With r2SCAN, we obtain for AcMnIO6 in #149 a maximum integrated spin magnetization within an atomic sphere of 4.18 Bohr magnetons. Calculations on rhombohedral Sb2Te3(0001) deposited on marcasite-type OsSb2(010) with r2SCAN+rVV10 yield a work of separation of 0.397 J/m^2, a shortest interatomic distance across the interface of 2.72 Å and an interfacial dipole energy of -0.0860 eV. Calculations on BaMg5Bi4 in #164 with r2SCAN+rVV10 yield a magnetic moment per atom of 0.00 μB per atom. With r2SCAN+U, we obtain for ZnCo4O8 in #12 (calculated at 600 K) a median speed of the phonons responsible for heat conduction along the easiest heat-flow direction of 3.3 km/s and a τ_median of heat carriers along the axis of largest κ of 1.0 ps. With HSE06 with spin–orbit coupling, we obtain for mobile holes (h⁺) in Rb2KRhF6 in #225 (remark: The holes are so heavy that they may hop rather than move in bands, which the calculation assumes) a maximum power factor per unit relaxation time (PF/τ) at 300 K of 1.8 ×10¹⁰ W/(m K² s), a maximum power factor per unit relaxation time (PF/τ) at 600 K of 1.2 ×10¹⁰ W/(m K² s) and a maximum power factor per unit relaxation time (PF/τ) at 900 K of 1.1 ×10¹⁰ W/(m K² s). Calculations on Cs6TeSO8F2 in #216 (-3% (111) biaxial strain) with HSE06 (remark: doubtful) yield a directionally averaged hole effective mass (harmonic mean) of 3.425 m₀. Calculations on La6CoIr2Au in #146 with r2SCAN yield a plasma frequency ωp of 1.98 eV, a √⟨v_F²⟩ of 2.55 ×10⁵ m/s, a ρ0λ product of 34.8 ×10⁻¹⁶ Ω m², a ħω_p,min of 1.95 eV, a largest principal value of ωp of 2.00 eV and a ρ0λ along the best axis of 34.1 ×10⁻¹⁶ Ω m². With EV93, we obtain for CaClI in #12 a computed band gap of 4.56 eV. With r2SCAN, we obtain for 4H-BaRhO3 in #194 a ρλ along the worst axis of 59.1 ×10⁻¹⁶ Ω m² and a current spin polarization of -100 %. With r2SCAN with HSE06 band edges, we obtain for N on S's site in Mg2HgZnS4 in I-42m a number of unpaired electrons (q = +2) of 1, a number of unpaired electrons (q = +1) of 0.00 and a number of unpaired electrons (q = -1) of 0.00. Calculations on a Li_V center in zircon-type LuVO4 (1 out of 6) with PBEsol yield a computed E_LUMO − E_HOMO of 0.000 eV. Calculations on Y4FeB14 in #128 with r2SCAN yield an Y 4d PDOS at EF (states/eV/Y atom) of 0.33, a Fe 3d PDOS at EF (states/eV/Fe atom) of 0.87 and a B 2p PDOS at EF (states/eV/B atom) of 0.094. With r2SCAN, we obtain for TaW2ReB2 in Fmm2 a magnetic moment per atom of 0.00 μB per atom. With r2SCAN+rVV10, we obtain for C5H7N2O3PZn in P21/c a second-order elastic constant C44 of 13.5 GPa, a second-order elastic constant C55 of 11.2 GPa, a second-order elastic constant C66 of 9.5 GPa, a second-order elastic constant C15 of 2.3 GPa, a second-order elastic constant C25 of -3.4 GPa and a second-order elastic constant C35 of -1.9 GPa. Calculations on scheelite-type RbTcO4 in I41/a with r2SCAN with spin–orbit coupling yield a spin splitting ΔEVB of 0.00 meV, a k-linear spin-splitting coefficient of the valence band of 0.00 eV Å, a spin-splitting energy ΔE (CB) of 0.00 meV and a k-linear conduction-band spin-splitting coefficient of 0.00 eV Å. With r2SCAN, we obtain for AgGa in #62 a reflectance at 450 nm of 75 %, a reflectance at 550 nm of 73 %, a reflectance at 633 nm of 73 % and a reflectance at 650 nm of 72 %. Calculations on HfVGa in #139 with r2SCAN yield an avg. Bader charge (Hf) of 1.31 e, an avg. Bader charge (V) of 0.39 e and an avg. Bader charge (Ga) of -1.70 e. Calculations on TaNi12Sn3 in #123 with r2SCAN yield a volume of 12.4 Å³/atom. Calculations on EuHf(AsO4)2 in #5 with r2SCAN yield an energy above the ground-state hull of 69 meV per atom, a crystal binding energy relative to isolated atoms of 5.45 eV atom⁻¹, a density of 5.74 g/cm3 and a SOC-corrected formation energy of -2.361 eV atom⁻¹. Calculations on electrons in the conduction band of zinc-blende MgS with r2SCAN with spin–orbit coupling yield a Seebeck coefficient at 900 K and a carrier concentration of 1e+18 cm⁻³ of -570 μV K⁻¹, a Seebeck coefficient at 900 K and a carrier concentration of 1e+19 cm⁻³ of -377 μV K⁻¹, a Seebeck coefficient at 900 K and a carrier concentration of 1e+20 cm⁻³ of -214 μV K⁻¹ and a Seebeck coefficient at 900 K and a carrier concentration of 1e+21 cm⁻³ of -87 μV K⁻¹. Calculations on Pt(111) bonded to Sr-terminated SrHfO3(010) (orthorhombic perovskite structure) with r2SCAN+rVV10 yield a film–substrate separation of 2.47 Å. Calculations on Al on Mg's site in MgGeN2 in Cm (site 2a at 0 0 0, in equilibrium with the phases into which the crystal would decompose) with r2SCAN with HSE06 band edges yield a formation energy at the VBM for charge state +1 of -1.20 eV and a formation energy at the VBM for charge state 0 of 1.52 eV. With r2SCAN+rVV10 with HSE06 band edges, we obtain for interstitial H in GeO in Pca21 (in the growth that favours it most) (remark: further charges may be stable) a formation energy at the VBM for charge state +1 of 0.71 eV and a formation energy at the VBM for charge state -1 of 3.03 eV. With r2SCAN, we obtain for TaCoPd in #12 a DOS at EF with SOC of 0.33 per eV per atom. With r2SCAN, we obtain for Ba3SrN2F2 in #8 a second-order elastic constant C46 of -4.3 GPa. With phonons alone in r2SCAN, at 300 K, we obtain for LiSrCu2Sb2 in P-3m1 a r2SCAN electron mean free path at 300 K of 10.2 nm. With r2SCAN, we obtain for Ti2Nb6Mo in #2 a ρλ along the worst axis of 9.42 ×10⁻¹⁶ Ω m². With r2SCAN+U, we obtain for KScNpCl6 in C2/c a main component Vzz of the EFG tensor at K of -0.67 ×10²¹ V/m², a quadrupole asymmetry parameter for potassium of 0.63, a K quadrupolar coupling magnitude of 0.978 MHz, a position of the highest-frequency peak in the potassium NQR spectrum of 0.520 MHz, a main component Vzz of the EFG tensor at Sc of 3.52 ×10²¹ V/m² and a quadrupole asymmetry parameter for scandium of 0.05. Calculations on the (As_Si–Mg_Si) defect complex in 4H-SiC with r2SCAN yield a donor level (+1/0) above Ev of 0.11 eV and an acceptor level (0/−1) above Ev of 0.50 eV. With r2SCAN, we obtain for AgScW2O8 in #15 (calculated at 300 K) a cubic anharmonicity of the forces at classical thermal amplitudes as a percentage of the harmonic term of 14, a percentage of the inverse lifetime of heat-carrying phonons due to four-phonon collisions of 9 and a 100 × κC/(κP + κC) of 12. Calculations on Ru3LiSi2 in #123 (same cell size and shape as Ru3ZnSi2) with r2SCAN yield a nearest-neighbor distance averaged over all atoms of 2.489 Å and an average Li-site bond length (14 nearest neighbors) of 2.766 Å. Calculations on MnV2O4 in #227 with r2SCANh yield a computed band gap of 1.70 eV.